DFT results

Q: What does r2SCAN give for TiFeSi (space group P-62m, no. 189)?
A: The electrons per atom (filled shells, Ti 3d) is 3.0, the band centre from the Fermi level (filled shells, Ti 3d) is -2.10 eV, the electrons per atom (filled shells, Fe 3d) is 6.9, the band centre from the Fermi level (filled shells, Fe 3d) is -2.30 eV, the electrons per atom (filled shells, Si 3p) is 3.2 and the band centre from the Fermi level (filled shells, Si 3p) is -3.63 eV.

Task: estimate the r2SCAN result for K2PtF8 (space group C2/m, no. 12).
Answer: electrons per atom (filled shells, K 3p) 6.0, band centre from the valence band top (filled shells, K 3p) -9.78 eV, electrons per atom (filled shells, Pt 5d) 7.0, band centre from the valence band top (filled shells, Pt 5d) -4.39 eV, electrons per atom (filled shells, F 2p) 5.5 and band centre from the valence band top (filled shells, F 2p) -2.54 eV

Task: estimate the r2SCAN result for Y2Pd2Ga3 (space group C2/m, no. 12).
Answer: electrons per atom (filled shells, Y 4d) 2.0, band centre from the Fermi level (filled shells, Y 4d) -2.28 eV, electrons per atom (filled shells, Pd 4d) 9.2, band centre from the Fermi level (filled shells, Pd 4d) -3.58 eV, electrons per atom (filled shells, Ga 4s) 1.1 and band centre from the Fermi level (filled shells, Ga 4s) -6.75 eV

Task: estimate the r2SCAN result for LaPd4Cu (space group P-6m2, no. 187).
Answer: electrons per atom (filled shells, Cu 3d) 9.7 and band centre from the Fermi level (filled shells, Cu 3d) -2.49 eV

Q: What does r2SCAN+rVV10 give for LaSnSb2 (space group P4/nmm, no. 129)?
A: The electrons per atom (filled shells, Sb 5s) is 1.6, the band centre from the Fermi level (filled shells, Sb 5s) is -8.97 eV, the electrons per atom (filled shells, Sb 5p) is 3.3 and the band centre from the Fermi level (filled shells, Sb 5p) is -2.34 eV.

Task: estimate the r2SCAN result for PaCoAu (space group Cmcm, no. 63).
Answer: electrons per atom (filled shells, Au 5d) 9.6 and band centre from the Fermi level (filled shells, Au 5d) -4.70 eV

Q: What does r2SCAN give for VO2F (vanadium dioxide fluoride) (space group P1, no. 1)?
A: The electrons per atom (filled shells, V 3d) is 2.8, the band centre from the valence band top (filled shells, V 3d) is -3.65 eV, the electrons per atom (filled shells, O 2p) is 4.6, the band centre from the valence band top (filled shells, O 2p) is -2.52 eV, the electrons per atom (filled shells, F 2p) is 5.6 and the band centre from the valence band top (filled shells, F 2p) is -3.54 eV.

Q: What does r2SCAN+U give for BaBe2MnCl8 (space group R-3)?
A: The electrons per atom (filled shells, Ba 5p) is 6.0, the band centre from the valence band top (filled shells, Ba 5p) is -11.69 eV, the electrons per atom (filled shells, Mn 3d) is 5.2, the band centre from the valence band top (filled shells, Mn 3d) is -2.61 eV, the electrons per atom (filled shells, Cl 3p) is 5.5 and the band centre from the valence band top (filled shells, Cl 3p) is -2.00 eV.

Q: What does r2SCAN+rVV10 give for C17H14N4OS (space group P-1, no. 2)?
A: The electrons per atom (filled shells, C 2p) is 2.7, the band centre from the valence band top (filled shells, C 2p) is -5.21 eV, the electrons per atom (filled shells, H 1s) is 0.7, the band centre from the valence band top (filled shells, H 1s) is -5.92 eV, the electrons per atom (filled shells, O 2p) is 4.6 and the band centre from the valence band top (filled shells, O 2p) is -3.21 eV.

Task: estimate the r2SCAN+U result for Ag2PuF6 (space group Immm, no. 71).
Answer: electrons per atom (filled shells, F 2p) 5.5 and band centre from the valence band top (filled shells, F 2p) -4.18 eV

Q: What does r2SCAN give for Y2RhPt (space group Pmc21)?
A: The electrons per atom (filled shells, Y 4d) is 1.9, the band centre from the Fermi level (filled shells, Y 4d) is -2.51 eV, the electrons per atom (filled shells, Rh 4d) is 8.5, the band centre from the Fermi level (filled shells, Rh 4d) is -2.11 eV, the electrons per atom (filled shells, Pt 5d) is 9.0 and the band centre from the Fermi level (filled shells, Pt 5d) is -3.51 eV.

Q: What does r2SCAN+rVV10 give for CePdBi (space group F-43m)?
A: The electrons per atom (filled shells, Bi 6s) is 1.6, the band centre from the valence band top (filled shells, Bi 6s) is -10.96 eV, the electrons per atom (filled shells, Bi 6p) is 3.6 and the band centre from the valence band top (filled shells, Bi 6p) is -2.45 eV.

Task: estimate the r2SCAN+U result for Cr4OF11 (space group P-1, no. 2).
Answer: electrons per atom (filled shells, Cr 3d) 3.8, band centre from the valence band top (filled shells, Cr 3d) -2.77 eV, electrons per atom (filled shells, O 2p) 4.6, band centre from the valence band top (filled shells, O 2p) -3.31 eV, electrons per atom (filled shells, F 2p) 5.6 and band centre from the valence band top (filled shells, F 2p) -4.26 eV

Q: What does r2SCAN give for RuRhGaSi (space group F-43m, no. 216)?
A: The electrons per atom (filled shells, Ga 4p) is 2.1, the band centre from the Fermi level (filled shells, Ga 4p) is -5.47 eV, the electrons per atom (filled shells, Si 3p) is 2.5 and the band centre from the Fermi level (filled shells, Si 3p) is -5.60 eV.

Task: estimate the r2SCAN result for Mg2ZrNi (space group P4mm, no. 99).
Answer: electrons per atom (filled shells, Zr 4d) 3.4, band centre from the Fermi level (filled shells, Zr 4d) -1.96 eV, electrons per atom (filled shells, Ni 3d) 8.9 and band centre from the Fermi level (filled shells, Ni 3d) -2.10 eV

Task: estimate the r2SCAN+rVV10 result for Tl2CeAcS4 (space group P2/m, no. 10).
Answer: electrons per atom (filled shells, Tl 6s) 1.9, band centre from the valence band top (filled shells, Tl 6s) -5.18 eV, electrons per atom (filled shells, Tl 6p) 0.9, electrons per atom (filled shells, Ce 5d) 1.7, electrons per atom (filled shells, Ce 4f) 1.2 and band centre from the valence band top (filled shells, Ce 4f) -0.27 eV

Q: What does r2SCAN+rVV10 give for P2Se (space group C2/m, no. 12)?
A: The electrons per atom (filled shells, P 3p) is 3.2, the electrons per atom (filled shells, Se 4p) is 4.2 and the band centre from the valence band top (filled shells, Se 4p) is -3.76 eV.

Task: estimate the r2SCAN result for La2AgPdO6 (space group P-1, no. 2).
Answer: electrons per atom (filled shells, Ag 4d) 9.4, band centre from the valence band top (filled shells, Ag 4d) -3.65 eV, electrons per atom (filled shells, La 5d) 1.1, band centre from the valence band top (filled shells, La 5d) -3.24 eV, electrons per atom (filled shells, La 4f) 0.2 and band centre from the valence band top (filled shells, La 4f) -2.19 eV

Task: estimate the r2SCAN result for Y3Rh2Sn3 (space group Cmcm).
Answer: electrons per atom (filled shells, Y 4d) 2.0, band centre from the Fermi level (filled shells, Y 4d) -2.11 eV, electrons per atom (filled shells, Rh 4d) 8.5, band centre from the Fermi level (filled shells, Rh 4d) -2.33 eV, electrons per atom (filled shells, Sn 5s) 1.3 and band centre from the Fermi level (filled shells, Sn 5s) -7.75 eV

Q: What does r2SCAN give for Zr3Ag2Ga4 (space group C2/m, no. 12)?
A: The electrons per atom (filled shells, Zr 4d) is 3.1, the band centre from the Fermi level (filled shells, Zr 4d) is -1.96 eV, the electrons per atom (filled shells, Ag 4d) is 9.6, the band centre from the Fermi level (filled shells, Ag 4d) is -5.57 eV, the electrons per atom (filled shells, Ga 4s) is 1.1 and the band centre from the Fermi level (filled shells, Ga 4s) is -7.07 eV.

Task: estimate the r2SCAN result for Ba3CdPtO6 (space group R-3c, no. 167).
Answer: electrons per atom (filled shells, Ba 5p) 5.9, band centre from the valence band top (filled shells, Ba 5p) -11.45 eV, electrons per atom (filled shells, Cd 4d) 9.9, band centre from the valence band top (filled shells, Cd 4d) -7.36 eV, electrons per atom (filled shells, Pt 5d) 7.7 and band centre from the valence band top (filled shells, Pt 5d) -3.58 eV

Task: estimate the r2SCAN result for Ba5Pt2AlO11 (space group Pnma, no. 62).
Answer: electrons per atom (filled shells, Ba 5p) 5.9, band centre from the Fermi level (filled shells, Ba 5p) -11.46 eV, electrons per atom (filled shells, Pt 5d) 7.5, band centre from the Fermi level (filled shells, Pt 5d) -4.25 eV, electrons per atom (filled shells, Al 3p) 0.8 and band centre from the Fermi level (filled shells, Al 3p) -3.57 eV

Q: What does r2SCAN+rVV10 give for BaSrNi3 (space group P3m1, no. 156)?
A: The electrons per atom (filled shells, Ba 5p) is 6.0, the band centre from the Fermi level (filled shells, Ba 5p) is -14.11 eV, the electrons per atom (filled shells, Ni 3d) is 9.0 and the band centre from the Fermi level (filled shells, Ni 3d) is -1.78 eV.

Q: What does r2SCAN give for BaCa2Zn2Si2 (space group R-3m, no. 166)?
A: The electrons per atom (filled shells, Ba 5p) is 6.0, the band centre from the Fermi level (filled shells, Ba 5p) is -14.18 eV, the electrons per atom (filled shells, Zn 3d) is 10, the band centre from the Fermi level (filled shells, Zn 3d) is -8.02 eV, the electrons per atom (filled shells, Si 3p) is 4.2 and the band centre from the Fermi level (filled shells, Si 3p) is -2.73 eV.